crystal & symmetry & theory & result \\
\hline
Co$_{3}$Si & P6$_{3}$/mmc & HSE06 & volume of the conventional unit cell (Z = 2) 79.84 Å³ \\
ScAlN2 & Cmmm & HISS & cell volume 202.9 Å³; number of formula units Z 4 \\
CoCu$_{3}$ & Fm$\bar{3}$m & EAM (force field) & cell volume V (Z = 4) 195.3 Å³ \\
Zr$_{2}$Al$_{3}$ & Fdd2 & r2SCAN & unit cell volume 743.6 Å³; number of atoms in the cell 40 \\
Zn$_{2}$TeSe & P$\bar{4}$m2 & MACE-MPA-0 (machine-learned potential) & unit cell volume (4 atoms) 107.0 Å³ \\
AlB2-type hafnium diboride & - & PET-OMat-S (machine-learned potential) & conventional cell volume (3 atoms) 29.86 Å³; volume per atom 9.954 Å³ \\
Ge$_{2}$Ga$_{2}$Se$_{5}$ & P$\bar{3}$m1 & vdW-DF-C09 & volume of the unit cell 198.1 Å³; number of atoms in the cell 9; volume per atom 22.02 Å³ \\
YTiF6 & Fm-3m & SevenNet-0 (machine-learned potential) & unit cell volume (Z = 4) 583.4 Å³ \\